Simulation summary

[r2SCAN+U] Sr2LaWO6 (P-1): elastic constant (C24) = 0.2 GPa, elastic constant (C25) = -7.7 GPa, elastic constant (C26) = -2.8 GPa, elastic constant (C34) = -3.4 GPa, elastic constant (C35) = 1.9 GPa, elastic constant (C36) = 8.3 GPa
[DFT (r2SCAN)] La3NiRh2Sn3 (P-62m): elastic constant (C11) = 139 GPa, elastic constant (C12) = 67.4 GPa, elastic constant (C13) = 73.3 GPa, elastic constant (C33) = 154 GPa, elastic constant (C44) = 47.7 GPa
[r2SCAN+U] AgCuCr2O4 (P-6m2): elastic constant (C11) = 243 GPa, elastic constant (C12) = 81.2 GPa, elastic constant (C13) = 118 GPa, elastic constant (C33) = 452 GPa, elastic constant (C44) = 20.2 GPa
[r2SCAN+rVV10] Cr2TaS6 (C2/m): elastic constant (C11) = 45.9 GPa, elastic constant (C12) = 17.5 GPa, elastic constant (C13) = 41.0 GPa, elastic constant (C22) = 139 GPa, elastic constant (C23) = 17.1 GPa, elastic constant (C33) = 67.6 GPa
[DFT (r2SCAN)] Pd8Sb2As (C2/m): elastic constant (C44) = 33.7 GPa, elastic constant (C55) = 21.8 GPa, elastic constant (C66) = 29.3 GPa, elastic constant (C15) = -14.6 GPa, elastic constant (C25) = 6.3 GPa, elastic constant (C35) = 19.6 GPa
[DFT (r2SCAN)] CaTi2O2(PO4)2 (Fdd2): elastic constant (C44) = 66.1 GPa, elastic constant (C55) = 94.3 GPa, elastic constant (C66) = 76.9 GPa
[DFT (r2SCAN)] Y3Ag5Al6 (Immm): elastic constant (C11) = 167 GPa, elastic constant (C12) = 76.1 GPa, elastic constant (C13) = 44.5 GPa, elastic constant (C22) = 119 GPa, elastic constant (C23) = 65.3 GPa, elastic constant (C33) = 157 GPa
[DFT (r2SCAN)] MgZn5Ga8 (I-4): elastic constant (C16) = -12.7 GPa
[r2SCAN+rVV10] SnGeSe4 (P-42c): elastic constant (C11) = 42.3 GPa, elastic constant (C12) = 8.6 GPa, elastic constant (C13) = 28.0 GPa, elastic constant (C33) = 39.8 GPa, elastic constant (C44) = 24.9 GPa, elastic constant (C66) = 8.2 GPa
[DFT (r2SCAN)] Rb2SrV4O12 (P4/nbm): elastic constant (C11) = 78.5 GPa, elastic constant (C12) = 33.9 GPa, elastic constant (C13) = 26.9 GPa, elastic constant (C33) = 69.6 GPa, elastic constant (C44) = 22.7 GPa, elastic constant (C66) = 24.4 GPa
[DFT (r2SCAN)] FeNiRhPd (Pmmm): elastic constant (C11) = 266 GPa, elastic constant (C12) = 200 GPa, elastic constant (C13) = 174 GPa, elastic constant (C22) = 273 GPa, elastic constant (C23) = 134 GPa, elastic constant (C33) = 300 GPa
[r2SCAN+rVV10] ZnSb2 (P21/c): elastic constant (C44) = 17.1 GPa, elastic constant (C55) = 28.4 GPa, elastic constant (C66) = 28.7 GPa, elastic constant (C15) = -3.8 GPa, elastic constant (C25) = 3.7 GPa, elastic constant (C35) = 0.6 GPa
[DFT (r2SCAN)] WC-type hafnium monosulfide (P-6m2): elastic constant (C11) = 252 GPa, elastic constant (C12) = 102 GPa, elastic constant (C13) = 109 GPa, elastic constant (C33) = 304 GPa, elastic constant (C44) = 146 GPa
[DFT (r2SCAN)] Ti4Co2Al5 (P2/m): elastic constant (C44) = 91.2 GPa, elastic constant (C55) = 74.3 GPa, elastic constant (C66) = 91.6 GPa, elastic constant (C15) = -19.6 GPa, elastic constant (C25) = 7.8 GPa, elastic constant (C35) = 9.8 GPa
[DFT (r2SCAN)] RuRh7 (Fm-3m): elastic constant (C11) = 459 GPa, elastic constant (C12) = 205 GPa, elastic constant (C44) = 207 GPa
[DFT (r2SCAN)] ZrMn2Ni9 (P4/mmm): elastic constant (C11) = 265 GPa, elastic constant (C12) = 140 GPa, elastic constant (C13) = 145 GPa, elastic constant (C33) = 254 GPa, elastic constant (C44) = 120 GPa, elastic constant (C66) = 120 GPa
[DFT (r2SCAN)] GaAl3N4 (P-43m): elastic constant (C11) = 302 GPa, elastic constant (C12) = 159 GPa, elastic constant (C44) = 185 GPa
[r2SCAN+rVV10] C32H36N8O2Tl2 (P-1): elastic constant (C45) = -1.9 GPa, elastic constant (C46) = -1.0 GPa, elastic constant (C56) = -1.2 GPa
[DFT (r2SCAN)] TiTa2Nb2B6 (Cmmm): elastic constant (C11) = 595 GPa, elastic constant (C12) = 114 GPa, elastic constant (C13) = 156 GPa, elastic constant (C22) = 589 GPa, elastic constant (C23) = 151 GPa, elastic constant (C33) = 507 GPa
[DFT (r2SCAN)] Ta3S4 (C2/m): elastic constant (C46) = 23.2 GPa
[r2SCAN+rVV10] MnFeSe4 (P2/m): elastic constant (C46) = -7.4 GPa
[r2SCAN+rVV10] Np2Cl8F (P-1): elastic constant (C44) = 15.7 GPa, elastic constant (C55) = 8.0 GPa, elastic constant (C66) = 3.9 GPa, elastic constant (C14) = -0.9 GPa, elastic constant (C15) = 1.3 GPa, elastic constant (C16) = -0.7 GPa
[DFT (r2SCAN)] Y2NiAg3 (Pmm2) (remark: elastically unstable): elastic constant (C11) = 84.1 GPa, elastic constant (C12) = 49.5 GPa, elastic constant (C13) = 49.2 GPa, elastic constant (C22) = 116 GPa, elastic constant (C23) = 98.7 GPa, elastic constant (C33) = 120 GPa
[r2SCAN+U] BiFe2SnO6 (P1): elastic constant (C45) = -2.0 GPa, elastic constant (C46) = -10.5 GPa, elastic constant (C56) = 1.0 GPa